First-principles data

compound & symmetry & theory & remark & result \\
\hline
tetragonal Mn$_4$Al$_4$SiGe$_3$ & I4mm & r2SCAN & another spin order may be lower & net moment 9.24 μB per formula unit \\
rhombohedral La$_4$NiMn$_3$O$_{12}$ & R$\bar{3}$ & r2SCAN+U & - & total spin moment 13.0 μB per formula unit \\
trigonal CsOs(PO$_4$)$_2$ & P$\bar{3}$ & r2SCAN & - & total magnetic moment 0.00 μB/formula unit \\
orthorhombic Zr$_2$Ni$_3$Ga$_5$ & Ibam & r2SCAN & the magnetic order is undecided & total magnetic moment per formula unit 0.29 μB \\
cubic Ca$_7$YF$_{16}$ & Fm$\bar{3}$m & PBE0 & - & magnetic moment 0.00 μB per formula unit \\
monoclinic indium orthotantalate & C2/c & r2SCAN & - & total spin moment 0.00 μB per formula unit \\
YHf3N5 & R3 & r2SCAN & - & net moment per formula unit 0.00 μB \\
rhombohedral ZrTi$_2$C$_2$ & R$\bar{3}$m & LDA & - & net magnetic moment per formula unit 0.00 μB \\
Th2(CN2)N2 & P-1 & r2SCAN+rVV10 & - & total magnetic moment per formula unit 0.00 μB \\
pyrochlore lutetium digermanate & Fd$\bar{3}$m & r2SCAN+rVV10 & - & total spin moment 0.00 μB per formula unit \\
tetragonal TmAsO$_4$ & I4$_1$/amd & r2SCAN & 4f moments left out & total magnetic moment per formula unit 0.00 μB \\
hexagonal BaSn$_3$ & P6$_3$/mmc & r2SCAN & - & net moment per formula unit 0.00 μB \\
tetragonal Co$_2$Pt$_2$N & I4/mmm & r2SCAN & - & total spin moment 3.96 μB per formula unit \\
FeGeF8 & C2/m & r2SCAN+U & - & magnetic moment 0.00 μB/formula unit \\
rhombohedral NaIn$_2$NpBr$_6$ & R3 & r2SCAN+rVV10 & - & magnetic moment 4.0 μB per formula unit \\
cubic Na$_2$Sr$_6$Ni & Fm$\bar{3}$m & r2SCAN & - & net magnetic moment 0.00 μB per formula unit \\
Mn6CN2 & P-31m & HSE06 & other calculations of this phase find no net moment & net magnetic moment per formula unit 26.02 μB \\
Mg2InCr3S8 & R-3m & r2SCAN & - & net moment 0.00 μB per formula unit \\
rhombohedral Na$_2$Cd(CO$_3$)$_2$ & R$\bar{3}$ & r2SCAN & - & total spin moment 0.00 μB/formula unit \\
cubic LaCu$_4$Fe$_3$O$_{12}$ & Im$\bar{3}$ & r2SCAN+U & - & total magnetic moment per formula unit 0.00 μB \\
rhombohedral Zr$_4$W$_5$Mo$_3$ & R$\bar{3}$m & r2SCAN & - & total spin moment 0.00 μB/formula unit \\
Magnéli phase Ti$_8$O$_{15}$ & - & r2SCAN & the magnetic order is undecided & net magnetic moment 1.00 μB/formula unit \\
monoclinic indium manganite & P2$_1$/m & r2SCAN+U & - & magnetic moment 0.00 μB/formula unit \\
Li4GdOsO6 & C2 & r2SCAN & - & net magnetic moment 0.00 μB/formula unit \\
triclinic Cr$_3$Se$_4$ & P$\bar{1}$ & TM & - & total spin moment 0.00 μB/formula unit \\
Li2Co(CO3)2 & Fdd2 & r2SCAN+U & - & net magnetic moment per formula unit 0.00 μB \\
hexagonal Ti$_2$Ge & P$\bar{6}$2m & r2SCAN+rVV10 & - & net moment 0.00 μB per formula unit \\
cubic KAg$_3$ZrTe$_4$ & P$\bar{4}$3m & r2SCAN+rVV10 & - & net magnetic moment per formula unit 0.00 μB \\
orthorhombic TcIrB$_4$ & Pmma & r2SCAN+rVV10 & - & total magnetic moment per formula unit 0.00 μB \\
monoclinic Cs$_6$Ni$_2$O$_7$ & C2/m & r2SCAN & - & magnetic moment per formula unit 0.00 μB \\
orthorhombic NbCo$_3$P$_2$ & Ama2 & r2SCAN+rVV10 & - & total spin moment per formula unit 2.33 μB \\
Na3CrF6 & P-31c & r2SCAN & - & total spin moment 3.0 μB/formula unit \\